## monoclinic Zn$_{3}$P$_{2}$O$_{8}$ in P2$_{1}$/c
DFT (r2SCAN) results
electrons per atom (filled shells, Zn 3d): 10
band centre from the valence band top (filled shells, Zn 3d): -4.47 eV
electrons per atom (filled shells, P 3p): 1.0
band centre from the valence band top (filled shells, P 3p): -5.64 eV
electrons per atom (filled shells, O 2p): 5.2
band centre from the valence band top (filled shells, O 2p): -3.45 eV

## cubic InAg$_{2}$Ce in Fm$\bar{3}$m
DFT (r2SCAN) results
absorption of a small sphere in water (400 to 700 nm): 20 μm²/μm³
absorption of a small sphere in water (700 to 1350 nm): 6.0 μm²/μm³